r2SCAN+rVV10 run on NaPb2ICl4 (C2/m) finished: electron DOS mass m_de = 0.70 m_0, N_C (300 K) = 1.5e+19 per cm³, spacing of the two lowest CBs = 0.25 eV, hole effective mass = 0.76 m_0, hole DOS mass m_dh = 0.84 m_0, effective DOS N_v (T = 300 K) = 1.9e+19 per cm³
DFT-PBEsol run on tetragonal TaVCo intermetallic (P4/nbm) finished: N(E) within ~0.4 eV of E_F = 1.091 states/eV per atom, VRH shear modulus G = 73.59 GPa, Young's modulus E in the Hill approximation = 199.5 GPa, elastic constant C11 = 342.0 GPa, elastic constant C12 = 196.2 GPa, elastic constant C13 = 154.1 GPa
r2SCAN + spin-orbit coupling run on low-cristobalite gallium(III) phosphate, negative charge carriers (e⁻) finished: peak τ-scaled power factor σS²/τ at 300 K = 3.0 ×10¹⁰ W/(m K² s), peak τ-scaled power factor σS²/τ at 600 K = 8.4 ×10¹⁰ W/(m K² s), peak τ-scaled power factor σS²/τ at 900 K = 15 ×10¹⁰ W/(m K² s)
DFT (r2SCAN) run on monoclinic Y2Pd2In intermetallic (C2/c) finished: width of the hyperbolic frequency range = 0.00 eV, average interband ε₂ between 800 and 2500 nm = 41
DFT (r2SCAN) run on tetragonal BaNb4O6 (barium niobium oxide) (P4/mmm) finished: V/N = 13.1 Å3/atom
PBE0 run on hafnon (hafnium(IV) silicate), complex of an interstitial H atom and P on the Si site (remark: some electrons of P_Si–H_i(-4) may be the host's own; some electrons of P_Si(-3) may be the host's own) finished: association energy ((P_Si–H_i)[4-] from P_Si[3-] + H_i[1-], positive = bound) = -0.14 eV
DFT (r2SCAN) run on orthorhombic Ta3O7F (131) (Cmmm), terminated by half a plane of OF over 2 O finished: offset of occupied surface levels above the VB edge = 0.35 eV, isotropic part of the surface stress tensor (positive for tension) = 1.2 N/m
hybrid DFT (HSE06) run on orthorhombic BaP10 (barium phosphide) (Cmc21), P-site vacancy, site 4a at 0 0.45 0.94 (remark: further charges may be stable) finished: trap level E_t − E_v (1+/1-) = 1.26 eV, trap depth E_c − E_t (1+/1-) = 0.69 eV
MACE-MPA-0+D3(BJ) (machine-learned potential) run on rhombohedral BaSrSe2O8 (R-3) finished: lowest zone-center optical phonon frequency (negative if imaginary) = 54.10 cm^-1
HISS run on cubic MgIr2In intermetallic (Fm-3m), (110) surface plane, 8.9 Å film (remark: doubtful: it includes the strain energy of another functional's geometry) finished: surface energy = 2.03 J/m^2
DFT (r2SCAN) run on tetragonal Pd4Pt4Te (palladium platinum telluride) (I4/mmm) finished: ε_2 at 0.5 eV excluding the intraband (Drude) term = 121, ε_2 at 0.75 eV excluding the intraband (Drude) term = 104, ε_2 at 1 eV excluding the intraband (Drude) term = 73, ε_2 at 1.25 eV excluding the intraband (Drude) term = 54, ε_2 at 1.5 eV excluding the intraband (Drude) term = 41, ε_2 at 2 eV excluding the intraband (Drude) term = 24
r2SCAN + spin-orbit coupling run on rhombohedral LiErS2 (lithium erbium sulfide) (R-3m), hole carriers finished: absolute Seebeck coefficient S(T = 600 K) at doping level N = 1e+18 cm⁻³ = 659 μV K⁻¹, absolute Seebeck coefficient S(T = 600 K) at doping level N = 1e+19 cm⁻³ = 461 μV K⁻¹, absolute Seebeck coefficient S(T = 600 K) at doping level N = 1e+20 cm⁻³ = 266 μV K⁻¹, absolute Seebeck coefficient S(T = 600 K) at doping level N = 1e+21 cm⁻³ = 111 μV K⁻¹